{"formula": "TbMnO3", "sg": "Pnma", "xc": "r2SCAN+U", "shear modulus [GPa]": 78.9, "elastic modulus [GPa]": 206, "ν": 0.30, "density ρ [g/cc]": 7.60, "bulk modulus [GPa]": 172, "universal anisotropy index (5G_V/G_R + K_V/K_R − 6)": 0.27, "experimental value": "bulk modulus 188 GPa (orthorhombic, 298 K, Birch-Murnaghan fit, K0' free, high-pressure synchrotron XRD)"}
{"formula": "4H-carborundum", "case": "F–F complex (F(i)–F(i))", "xc": "hybrid DFT (HSE06)", "remark": "the host may rearrange around F_i–F_i(+2)", "(2+/0) CTL above the VBM [eV]": 0.78, "(2+/0) CTL below the CBM [eV]": 2.36}